Simulation summary

## trigonal FrCaBiCl6 (P312)
r2SCAN+rVV10 results
calculated min. direct gap: 4.57 eV
calculated band gap in the presence of spin-orbit coupling: 3.34 eV
calculated minimum direct band gap with spin-orbit coupling: 3.38 eV

## trigonal NaTlTiCl6 (P312)
r2SCAN+rVV10 results
calculated min. direct gap: 1.75 eV
calculated band gap in the presence of spin-orbit coupling: 1.63 eV

## Mg2Si5N8 (Cc)
HSE06 results
calculated min. direct gap: 4.78 eV

## triclinic Sc11Nb3O24 (P1)
HSE06 results
calculated min. direct gap: 4.54 eV
calculated band gap in the presence of spin-orbit coupling: 4.52 eV

## Rb3Tl3CoF8 (R-3m)
r2SCAN+U results
calculated min. direct gap: 3.06 eV
calculated band gap in the presence of spin-orbit coupling: 2.85 eV

## niocalite Ca7NbSi4O17F
HSE06 results
calculated min. direct gap: 5.59 eV
calculated band gap in the presence of spin-orbit coupling: 5.57 eV

## orthorhombic RbCeZnS3 (Cmcm)
HSE06 results
calculated min. direct gap: 3.30 eV